Calculated properties

1. Bi8Se3Te [P3m1]: GFN1-xTB (tight binding) (remark: doubtful: it relaxed to a cell whose proportions differ from the given one's by over 8%) cell volume V 350.6 Å³, number of formula units Z 1
2. F6FeMg [Cmmm]: r2SCAN+U conventional cell volume (32 atoms) 393.6 Å³
3. MoS3Se3W2 [Cm]: PBE+D3(BJ) cell volume V (18 atoms) 334.5 Å³
4. Al2Cd2O5 [R3m]: DFT-r2SCAN unit cell volume (hexagonal axes, 27 atoms) 315.3 Å³
5. NiAs-type cobalt monoantimonide: DFT-r2SCAN volume of the unit cell (4 atoms) 66.09 Å³, volume per atom 16.52 Å³
6. Zr3AlO [Pm-3m]: DFT-PBEsol cell volume (5 atoms) 85.20 Å³
7. N5OZr6 [C2/m]: DFT-r2SCAN cell volume 289.9 Å³, number of formula units Z 2
8. SnSi3O8 [Fmm2]: SevenNet-l3i5 (machine-learned potential) unit cell volume 974.8 Å³, number of atoms in the cell 48
9. AlCoPt [C2/m]: DFT-PBEsol conventional cell volume (12 atoms) 154.8 Å³, volume per atom 12.90 Å³
10. ordered Mg0.2Cd0.8S0.8Se0.2 [R3m]: DFT-PBEsol cell volume V (hexagonal axes, 30 atoms) 751.6 Å³
11. Ag2O3SeSiSr [P1]: DFT-PBEsol (remark: doubtful: it relaxed to a cell whose proportions differ from the given one's by over 8%) unit-cell volume 134.2 Å³, number of formula units Z 1
12. HfInLu [P4/nmm]: SG4 volume of the conventional unit cell 146.4 Å³, number of atoms in the cell 6